DFT results

1. Mo3Ba/HfO2 interface: DFT (r2SCAN) (remark: a learned potential made the glass; this method failed a lab check: effective work function on HfO₂) gate electrode EWF 3.282 eV
2. crystalline Ir/HfO2 interface, interfacial oxygen 7 nm⁻²: DFT (r2SCAN) (remark: a learned potential made the glass; this method failed its lab check) gate electrode EWF 6.111 eV
3. Pt3W/Al2O3 interface: DFT (r2SCAN) (remark: a learned potential made the glass; this method failed a lab check: effective work function on HfO₂) gate electrode EWF 5.109 eV
4. crystalline W3Ni/ZrO2 interface: DFT (r2SCAN) (remark: a learned potential made the glass; this method failed its lab check) gate electrode EWF 4.175 eV